Computed values

Within r²SCAN+U, NaUVO₅ in #15 is found to have a magnetic polarization J of 0.20 T.
Within DFT (r2SCAN), Ba₈Rh₃RuO₁₆ in #139 is found to have a magnetic polarization J of 0.13 T and an electron spin polarisation at εF of -34 %.
Within r²SCAN+U+rVV10, CsLaCoCl6 in C2 is found to have a magnetic polarization J of 0.11 T.
Within DFT (r2SCAN), Ba₄MnPa₃O₁₂ in #229 is found to have a magnetic polarization J of 0.21 T and an electron spin polarisation at εF of 100 %.
RbCuRhCl₆ in #5 was studied in r²SCAN+rVV10, where its magnetic polarization J equals 0.048 T.
K₅Np₂F₁₂ in #2 was studied in r²SCAN+U, where its magnetic polarization J equals 0.24 T and its electron spin polarisation at εF equals 100 %.
Within DFT (r2SCAN), LiLa2PdO6 in P21/c is found to have a magnetic polarization J of 0.095 T and an electron spin polarisation at εF of -96 %.
PuBr₂Cl₄ in #12 was studied in r²SCAN+rVV10, where its magnetic polarization J equals 0.22 T.
Rb₂NpBr₄F₂ in #12 was studied in r²SCAN+U, where its magnetic polarization J equals 0.13 T.
Within DFT (r2SCAN), MgTi₄Se₈ in #166 is found to have a magnetic polarization J of 0.072 T and an electron spin polarisation at εF of 63 %.
LaCuGa in P63/mmc was studied in DFT (r2SCAN), where its magnetic polarization J equals 0.11 T and its electron spin polarisation at εF equals -17 %.
ScZrCuZn in #216 was studied in DFT (r2SCAN), where its magnetic polarization J equals 0.18 T and its electron spin polarisation at εF equals 5 %.
NaCoScCl₆ in #163 was studied in r²SCAN+U, where its magnetic polarization J equals 0.16 T.
Within DFT (r2SCAN), Co₅PdSe₈ in #216 is found to have a magnetic polarization J of 0.054 T and an electron spin polarisation at εF of 34 %.
Within DFT (r2SCAN), Yb(OH)₃ in #148 is found to have a magnetic polarization J of 0.17 T.
Ce₃PuO₇ in #63 was studied in r²SCAN+U, where its magnetic polarization J equals 0.41 T and its electron spin polarisation at εF equals 100 %.